Simulation summary

DFT (r2SCAN) gives V3Cr (space group Immm) a convex hull distance ΔE_hull of 16 meV/atom, an E_coh of 4.36 eV/atom, a total DOS at the Fermi energy of 1.16 per eV per atom, a Sommerfeld parameter γ from the bare DOS at E_F of 10.96 mJ/(mol K²) and a density of 6.69 g/cc.
r²SCAN+rVV10 predicts that CePuAs2 (space group P4/mmm) has a convex hull distance ΔE_hull of 12 meV/atom, an E_coh of 5.08 eV/atom, a total DOS at the Fermi energy of 0.75 per eV per atom, a Sommerfeld parameter γ from the bare DOS at E_F of 7.12 mJ/(mol K²), a density of 8.25 g/cc and a ΔE_f with SOC of -1.522 eV/atom.